Simulation summary

Calculations on Cu2InGaO4 [P-3m1] with DFT-r2SCAN yield a n(Cu 3d) per atom summed over filled states of 9.6, a copper 3d band centre (filled states only, valence band top at zero) of -1.36 eV, a n(In 5s) per atom summed over filled states of 0.5, an indium 5s band centre (filled states only, valence band top at zero) of -6.89 eV, a n(In 5p) per atom summed over filled states of 0.7 and an indium 5p band centre (filled states only, valence band top at zero) of -5.21 eV.
Calculations on Ba2AuTeSe5 [Cmc21] with r²SCAN+rVV10 yield a n(Ba 5p) per atom summed over filled states of 6.0, a centre of gravity of the occupied Ba 5p states with respect to the Fermi energy of -12.74 eV, a n(Au 5d) per atom summed over filled states of 9.5, a centre of gravity of the occupied Au 5d states with respect to the Fermi energy of -3.87 eV, a n(Te 5s) per atom summed over filled states of 1.9 and a centre of gravity of the occupied Te 5s states with respect to the Fermi energy of -11.88 eV.
With DFT-r2SCAN, we obtain for rhombohedral BaZn(SeO$_{4}$)$_{2}$ [R$\bar{3}$] a n(O 2p) per atom summed over filled states of 5.0 and an oxygen 2p band centre (filled states only, valence band top at zero) of -2.16 eV.
With DFT-r2SCAN, we obtain for orthorhombic Y$_{3}$MgCu$_{3}$ [Cmcm] a n(Y 4d) per atom summed over filled states of 2.2, a centre of gravity of the occupied Y 4d states with respect to the Fermi energy of -1.75 eV, a n(Cu 3d) per atom summed over filled states of 9.7 and a centre of gravity of the occupied Cu 3d states with respect to the Fermi energy of -3.30 eV.
With r²SCAN+U+rVV10, we obtain for tetragonal Tl$_{5}$CoCl$_{8}$ [I$\bar{4}$m2] a n(Tl 6s) per atom summed over filled states of 1.9, a thallium 6s band centre (filled states only, valence band top at zero) of -3.10 eV, a n(Tl 6p) per atom summed over filled states of 0.8, a n(Co 3d) per atom summed over filled states of 7.0, a cobalt 3d band centre (filled states only, valence band top at zero) of -5.16 eV and a n(Cl 3p) per atom summed over filled states of 5.4.
Calculations on monoclinic NiSi$_{3}$ [P2$_{1}$/m] with DFT-r2SCAN yield a n(Ni 3d) per atom summed over filled states of 8.8, a centre of gravity of the occupied Ni 3d states with respect to the Fermi energy of -3.89 eV, a n(Si 3p) per atom summed over filled states of 2.8 and a centre of gravity of the occupied Si 3p states with respect to the Fermi energy of -5.04 eV.
Calculations on Heusler Ni$_{2}$HfGa with DFT-r2SCAN yield a n(Ni 3d) per atom summed over filled states of 8.8, a centre of gravity of the occupied Ni 3d states with respect to the Fermi energy of -2.24 eV, a n(Hf 5d) per atom summed over filled states of 3.2, a centre of gravity of the occupied Hf 5d states with respect to the Fermi energy of -3.13 eV, a n(Ga 4s) per atom summed over filled states of 1.1 and a centre of gravity of the occupied Ga 4s states with respect to the Fermi energy of -7.67 eV.
Calculations on Ni3VSe3S [R3m] with DFT-r2SCAN yield a n(S 3p) per atom summed over filled states of 4.6 and a centre of gravity of the occupied S 3p states with respect to the Fermi energy of -4.57 eV.
With r²SCAN+rVV10, we obtain for rhombohedral KCd$_{4}$As$_{3}$ [R$\bar{3}$m] a n(K 3p) per atom summed over filled states of 6.0, a centre of gravity of the occupied K 3p states with respect to the Fermi energy of -14.40 eV, a n(Cd 4d) per atom summed over filled states of 10, a centre of gravity of the occupied Cd 4d states with respect to the Fermi energy of -9.01 eV, a n(As 4s) per atom summed over filled states of 1.8 and a centre of gravity of the occupied As 4s states with respect to the Fermi energy of -10.75 eV.
Calculations on rhombohedral Na$_{4}$BiSb$_{3}$Te$_{8}$ [R$\bar{3}$m] with r²SCAN+rVV10 yield a n(Bi 6s) per atom summed over filled states of 2.0, a bismuth 6s band centre (filled states only, valence band top at zero) of -10.57 eV, a n(Bi 6p) per atom summed over filled states of 2.5, a n(Sb 5s) per atom summed over filled states of 2.0, an antimony 5s band centre (filled states only, valence band top at zero) of -8.38 eV and a n(Sb 5p) per atom summed over filled states of 2.6.
Calculations on tetragonal Sr$_{4}$Bi$_{2}$N [I4/mmm] with r²SCAN+rVV10 yield a n(Bi 6s) per atom summed over filled states of 1.8, a centre of gravity of the occupied Bi 6s states with respect to the Fermi energy of -9.48 eV, a n(Bi 6p) per atom summed over filled states of 4.8, a centre of gravity of the occupied Bi 6p states with respect to the Fermi energy of -0.82 eV, a n(N 2p) per atom summed over filled states of 4.7 and a centre of gravity of the occupied N 2p states with respect to the Fermi energy of -0.92 eV.
With DFT-r2SCAN, we obtain for tetragonal NiRh$_{4}$Zn$_{5}$ [P4/mmm] a n(Ni 3d) per atom summed over filled states of 9.1, a centre of gravity of the occupied Ni 3d states with respect to the Fermi energy of -1.49 eV, a n(Rh 4d) per atom summed over filled states of 8.7, a centre of gravity of the occupied Rh 4d states with respect to the Fermi energy of -1.97 eV, a n(Zn 3d) per atom summed over filled states of 10 and a centre of gravity of the occupied Zn 3d states with respect to the Fermi energy of -6.82 eV.
With DFT-r2SCAN, we obtain for hexagonal HfRh$_{6}$Ge$_{4}$ [P$\bar{6}$m2] a n(Hf 5d) per atom summed over filled states of 2.7, a centre of gravity of the occupied Hf 5d states with respect to the Fermi energy of -2.92 eV, a n(Rh 4d) per atom summed over filled states of 8.4, a centre of gravity of the occupied Rh 4d states with respect to the Fermi energy of -2.87 eV, a n(Ge 4s) per atom summed over filled states of 1.3 and a centre of gravity of the occupied Ge 4s states with respect to the Fermi energy of -9.69 eV.
With DFT-r2SCAN, we obtain for Ir4Zn2InSn [P4/mmm] a n(In 5p) per atom summed over filled states of 2.5, a centre of gravity of the occupied In 5p states with respect to the Fermi energy of -4.70 eV, a n(Sn 5s) per atom summed over filled states of 1.3, a centre of gravity of the occupied Sn 5s states with respect to the Fermi energy of -9.35 eV, a n(Sn 5p) per atom summed over filled states of 2.8 and a centre of gravity of the occupied Sn 5p states with respect to the Fermi energy of -5.25 eV.
With DFT-r2SCAN, we obtain for tetragonal Y$_{2}$Pt$_{4}$Zn$_{3}$Ga [P$\bar{4}$m2] a n(Ga 4s) per atom summed over filled states of 1.3, a centre of gravity of the occupied Ga 4s states with respect to the Fermi energy of -6.92 eV, a n(Ga 4p) per atom summed over filled states of 2.5 and a centre of gravity of the occupied Ga 4p states with respect to the Fermi energy of -3.74 eV.
Calculations on Tl2WBr6 [I4/m] with r²SCAN+U+rVV10 yield a n(Tl 6s) per atom summed over filled states of 2.0, a thallium 6s band centre (filled states only, valence band top at zero) of -3.70 eV, a n(Tl 6p) per atom summed over filled states of 0.8, a n(W 5d) per atom summed over filled states of 4.3, a n(Br 4p) per atom summed over filled states of 5.3 and a bromine 4p band centre (filled states only, valence band top at zero) of -2.17 eV.
With DFT-r2SCAN, we obtain for tetragonal NaBa$_{4}$Al$_{2}$B$_{8}$O$_{18}$Cl$_{3}$ [P4$_{2}$nm] a n(Ba 5p) per atom summed over filled states of 6.0, a barium 5p band centre (filled states only, valence band top at zero) of -10.61 eV, a n(Al 3p) per atom summed over filled states of 0.7, an aluminum 3p band centre (filled states only, valence band top at zero) of -4.13 eV, a n(B 2p) per atom summed over filled states of 1.1 and a boron 2p band centre (filled states only, valence band top at zero) of -5.27 eV.
With DFT-r2SCAN, we obtain for monoclinic ErCuW$_{2}$O$_{8}$ [P2/c] a n(Er 5d) per atom summed over filled states of 1.1, an erbium 5d band centre (filled states only, valence band top at zero) of -5.86 eV, a n(Cu 3d) per atom summed over filled states of 9.7, a copper 3d band centre (filled states only, valence band top at zero) of -0.81 eV, a n(W 5d) per atom summed over filled states of 3.1 and a tungsten 5d band centre (filled states only, valence band top at zero) of -6.67 eV.
With r²SCAN+U, we obtain for hexagonal KCo(HCO$_{2}$)$_{3}$ [P6$_{3}$22] a n(K 3p) per atom summed over filled states of 6.0, a potassium 3p band centre (filled states only, valence band top at zero) of -11.96 eV, a n(Co 3d) per atom summed over filled states of 7.2, a cobalt 3d band centre (filled states only, valence band top at zero) of -2.00 eV, a n(H 1s) per atom summed over filled states of 0.8 and a hydrogen 1s band centre (filled states only, valence band top at zero) of -5.95 eV.
Calculations on olivine Mg$_{2}$GeO$_{4}$ with DFT-r2SCAN yield a n(Ge 4s) per atom summed over filled states of 0.5, a germanium 4s band centre (filled states only, valence band top at zero) of -6.38 eV, a n(Ge 4p) per atom summed over filled states of 1.0, a germanium 4p band centre (filled states only, valence band top at zero) of -3.59 eV, a n(O 2p) per atom summed over filled states of 5.2 and an oxygen 2p band centre (filled states only, valence band top at zero) of -1.93 eV.
With DFT-r2SCAN, we obtain for hexagonal Gd$_{2}$RhAl$_{3}$ [P6$_{3}$/mmc] a n(Gd 5d) per atom summed over filled states of 2.2, a centre of gravity of the occupied Gd 5d states with respect to the Fermi energy of -2.17 eV, a n(Gd 4f) per atom summed over filled states of 7.0, a centre of gravity of the occupied Gd 4f states with respect to the Fermi energy of -5.23 eV, a n(Rh 4d) per atom summed over filled states of 8.3 and a centre of gravity of the occupied Rh 4d states with respect to the Fermi energy of -2.71 eV.
Calculations on hexagonal Ca$_{3}$C$_{3}$Te [P$\bar{6}$m2] with DFT-r2SCAN yield a n(C 2p) per atom summed over filled states of 3.6, a carbon 2p band centre (filled states only, valence band top at zero) of -4.19 eV, a n(Te 5s) per atom summed over filled states of 1.8, a tellurium 5s band centre (filled states only, valence band top at zero) of -10.51 eV, a n(Te 5p) per atom summed over filled states of 5.4 and a tellurium 5p band centre (filled states only, valence band top at zero) of -2.03 eV.
With r²SCAN+U+rVV10, we obtain for monoclinic RbMgTiBr$_{6}$ [C2/c] a n(Rb 4p) per atom summed over filled states of 6.0, a rubidium 4p band centre (filled states only, valence band top at zero) of -10.12 eV, a n(Ti 3d) per atom summed over filled states of 2.4, a titanium 3d band centre (filled states only, valence band top at zero) of -2.07 eV, a n(Br 4p) per atom summed over filled states of 5.6 and a bromine 4p band centre (filled states only, valence band top at zero) of -2.40 eV.
With DFT-r2SCAN, we obtain for orthorhombic BaSr$_{2}$Ga$_{2}$Sn$_{2}$ [Immm] a n(Sn 5s) per atom summed over filled states of 1.5, a centre of gravity of the occupied Sn 5s states with respect to the Fermi energy of -7.19 eV, a n(Sn 5p) per atom summed over filled states of 3.6 and a centre of gravity of the occupied Sn 5p states with respect to the Fermi energy of -1.79 eV.
With DFT-r2SCAN, we obtain for Pd10Au11Sn3 [P4mm] a n(Pd 4d) per atom summed over filled states of 9.4, a centre of gravity of the occupied Pd 4d states with respect to the Fermi energy of -2.68 eV, a n(Au 5d) per atom summed over filled states of 9.8, a centre of gravity of the occupied Au 5d states with respect to the Fermi energy of -4.28 eV, a n(Sn 5s) per atom summed over filled states of 1.4 and a centre of gravity of the occupied Sn 5s states with respect to the Fermi energy of -7.69 eV.
Calculations on monoclinic RbAg$_{3}$Se$_{2}$ [C2/m] with DFT-r2SCAN yield a n(Rb 4p) per atom summed over filled states of 6.0, a rubidium 4p band centre (filled states only, valence band top at zero) of -11.35 eV, a n(Ag 4d) per atom summed over filled states of 9.8, a silver 4d band centre (filled states only, valence band top at zero) of -3.98 eV, a n(Se 4p) per atom summed over filled states of 5.0 and a selenium 4p band centre (filled states only, valence band top at zero) of -2.53 eV.
With DFT-r2SCAN, we obtain for rhombohedral La$_{2}$Mn$_{2}$Cu$_{15}$ [R$\bar{3}$m] a n(La 5d) per atom summed over filled states of 2.5, a centre of gravity of the occupied La 5d states with respect to the Fermi energy of -2.71 eV, a n(La 4f) per atom summed over filled states of 0.2, a centre of gravity of the occupied La 4f states with respect to the Fermi energy of -2.40 eV, a n(Mn 3d) per atom summed over filled states of 5.6 and a centre of gravity of the occupied Mn 3d states with respect to the Fermi energy of -3.50 eV.
Calculations on monoclinic LiPb$_{2}$B$_{5}$O$_{10}$ [P2$_{1}$/m] with DFT-r2SCAN yield a n(O 2p) per atom summed over filled states of 4.9 and an oxygen 2p band centre (filled states only, valence band top at zero) of -3.30 eV.
Calculations on monoclinic TlAgMnBr$_{4}$ [P2$_{1}$/m] with r²SCAN+U+rVV10 yield a n(Tl 6s) per atom summed over filled states of 2.0, a thallium 6s band centre (filled states only, valence band top at zero) of -3.85 eV, a n(Tl 6p) per atom summed over filled states of 0.8, a n(Ag 4d) per atom summed over filled states of 9.9, a silver 4d band centre (filled states only, valence band top at zero) of -2.16 eV and a n(Mn 3d) per atom summed over filled states of 5.2.
Calculations on rhombohedral BaRhCu$_{2}$ [R3m] with DFT-r2SCAN yield a n(Ba 5p) per atom summed over filled states of 6.0, a centre of gravity of the occupied Ba 5p states with respect to the Fermi energy of -13.85 eV, a n(Rh 4d) per atom summed over filled states of 8.8, a centre of gravity of the occupied Rh 4d states with respect to the Fermi energy of -2.05 eV, a n(Cu 3d) per atom summed over filled states of 9.8 and a centre of gravity of the occupied Cu 3d states with respect to the Fermi energy of -2.87 eV.
Calculations on hexagonal MnRhAs [P$\bar{6}$2m] with DFT-r2SCAN yield a n(Mn 3d) per atom summed over filled states of 5.5, a centre of gravity of the occupied Mn 3d states with respect to the Fermi energy of -3.30 eV, a n(Rh 4d) per atom summed over filled states of 8.3, a centre of gravity of the occupied Rh 4d states with respect to the Fermi energy of -3.16 eV, a n(As 4s) per atom summed over filled states of 1.6 and a centre of gravity of the occupied As 4s states with respect to the Fermi energy of -12.66 eV.
With r²SCAN+rVV10, we obtain for triclinic C$_{6}$H$_{10}$INO$_{2}$ [P$\bar{1}$] a n(N 2p) per atom summed over filled states of 3.9, a nitrogen 2p band centre (filled states only, valence band top at zero) of -5.00 eV, a n(I 5p) per atom summed over filled states of 5.1 and an iodine 5p band centre (filled states only, valence band top at zero) of -0.77 eV.